DFT results

Q: What does r2SCAN give for Pb2GeSiS8 (space group C2/m, #12)?
A: The unit-cell volume is 531.4 Å³ and the number of atoms in the cell is 24.

Q: What does LDA give for Cs3K3BrCl2I3 (space group Cm, #8)?
A: The unit-cell volume is 927.9 Å³ and the number of atoms in the cell is 24.

Task: estimate the PBE result for CuBiO2 (space group P4mm).
Answer: unit-cell volume (4 atoms) 61.54 Å³

Task: estimate the r²SCAN+rVV10 result for SmThN2 (space group R-3m, #166).
Answer: unit-cell volume (hexagonal axes, Z = 3) 200.2 Å³

Q: What does PBEsol give for VWGe2Si2 (space group P4mm, #99)?
A: The unit-cell volume (Z = 1) is 82.61 Å³.

Task: estimate the r²SCAN+rVV10 result for LiBi4S7 (space group Cm, #8).
Answer: unit-cell volume 571.4 Å³ and number of atoms in the cell 24

Q: What does PBEsol give for In2ZnZrN4 (space group Pm, #6)?
A: The unit-cell volume is 116.0 Å³, the number of formula units Z is 1 and the volume per atom is 14.50 Å³.

Task: estimate the PBEsol result for MgMnN2 (space group I-42d, #122) (remark: doubtful).
Answer: unit-cell volume (16 atoms) 176.0 Å³

Task: estimate the LDA result for wurtzite CdTe (space group P63mc).
Answer: unit-cell volume 132.8 Å³, number of formula units Z 2 and volume per atom 33.20 Å³

Task: estimate the LDA result for body-centered cubic Ni.
Answer: unit-cell volume 20.16 Å³, number of atoms in the cell 2 and volume per atom 10.08 Å³

Q: What does PBEsol give for Li2Zn (space group P6/mmm, #191)?
A: The unit-cell volume is 44.21 Å³ and the number of formula units Z is 1.

Q: What does SevenNet-l3i5 (machine-learned potential) give for TiPdNiAl (space group F-43m, #216)?
A: The unit-cell volume (Z = 4) is 225.9 Å³.

Q: What does EAM (force field) give for TiTaMo2 (space group Cmcm)?
A: The unit-cell volume (16 atoms) is 264.2 Å³.

Task: estimate the r2SCAN result for KRhPbH6 (space group F-43m, #216).
Answer: unit-cell volume (Z = 4) 451.8 Å³

Task: estimate the PET-OMat-S (machine-learned potential) result for LiInTe2 (space group P3m1).
Answer: unit-cell volume 122.7 Å³ and number of formula units Z 1

Task: estimate the HSE06 result for Ba3MgSb2O9 (space group P63/mmc).
Answer: unit-cell volume (Z = 2) 428.7 Å³ and volume per atom 14.29 Å³